Simulation summary

Calculations on K2NiF4-type dicalcium silicate with AM05 yield a unit cell volume of 148.0 Å³ and a number of formula units Z of 2.

With DFT (r2SCAN), we obtain for Li4YCl5 (P63/mmc) a unit cell volume (Z = 2) of 357.6 Å³.

With DFT (PBEsol), we obtain for strontium orthogermanate (Fddd) a volume of the conventional unit cell of 890.7 Å³, a number of formula units Z of 8 and a volume per atom of 15.91 Å³.

With DFT (PBE), we obtain for Sr2TiHfO6 (I4/m) a volume of the unit cell of 262.6 Å³ and a number of atoms in the cell of 20.

Calculations on SrMg2Si2O7 (Cmcm) with DFT (r2SCAN) yield a conventional cell volume (Z = 4) of 643.7 Å³.

Calculations on pyrite-type ruthenium disulfide with DFT (PBEsol) yield a cell volume of 174.0 Å³ and a number of atoms in the cell of 12.

Calculations on lead iodide (R-3m) with DFT (PBE) yield a unit-cell volume (hexagonal axes) of 892.1 Å³ and a number of formula units Z of 6.

Calculations on Ca2Rh5ZnAs2 (P4/mbm) with DFT (r2SCAN) yield a unit cell volume of 328.8 Å³ and a number of formula units Z of 2.

With hybrid DFT (HSE06), we obtain for LiBe(SO4)F (P2_1/m) a volume of the conventional unit cell (Z = 2) of 169.9 Å³.

Calculations on Ba4Rh2AuZn (P-6m2) with vdW-DF3-opt1 yield a unit cell volume (Z = 1) of 287.8 Å³.

Calculations on ScPd6PbGe (P-6) with hybrid DFT (HSE06) yield a cell volume V (Z = 1) of 148.7 Å³.

Calculations on In2BiGaO6 (R3) with DFT (PBE) yield a unit cell volume (hexagonal axes, Z = 3) of 393.8 Å³.

Calculations on LaAgIn3 (I4mm) with DFT (r2SCAN) yield a conventional cell volume of 256.0 Å³, a number of formula units Z of 2 and a volume per atom of 25.60 Å³.

Calculations on molybdenum diphosphide (Cmc2_1) with DFT (r2SCAN) yield a cell volume of 177.1 Å³ and a number of atoms in the cell of 12.

Calculations on Sr2BeN2 (I4/mmm) with DFT (r2SCAN) yield a unit cell volume (10 atoms) of 172.3 Å³.

With rev-vdW-DF2, we obtain for bcc niobium a cell volume V (2 atoms) of 35.73 Å³.